First-principles data

crystal  symmetry  functional  result
GdHIF  R-3m  r2SCAN+rVV10  unit-cell volume (hexagonal axes, Z = 6) 454.3 Å³
SrCaIr2Si2  P4mm  GGA-PBEsol  cell volume V 125.8 Å³; number of atoms in the cell 6
AuAg intermetallic  R3̄m  SevenNet-0 (machine-learned potential)  cell volume (hexagonal axes, 6 atoms) 108.4 Å³; volume per atom 18.06 Å³
BaAuAg intermetallic  C2/m  SevenNet-l3i5 (machine-learned potential)  conventional cell volume 359.7 Å³; number of atoms in the cell 12; volume per atom 29.97 Å³
alpha-calcium tetraborate  -  PBE+D3  unit cell volume 957.1 Å³; number of formula units Z 8
bulk Janus 3R-molybdenum sulfide selenide  -  r2SCAN+rVV10  conventional cell volume (hexagonal axes) 173.2 Å³; number of formula units Z 3
Fe₃Ni intermetallic  Cmmm  GGA-PBEsol  unit cell volume (Z = 2) 86.94 Å³; volume per atom 10.87 Å³
magnesium zinc sulfide (Mg₂ZnS₃)  Cmc2₁  r2SCAN+rVV10  cell volume (Z = 4) 514.6 Å³